Simulation summary

trigonal CsDyMnBr6 (P312) by HSE06 (remark: 4f moments left out) → size of the largest magnetic moment inside any manganese atomic sphere 4.57 Bohr magnetons
monoclinic GaAl2N2P (Cm), biaxially strained by +2.4% in the (100) plane by HSE06 → calculated band-gap energy 1.23 eV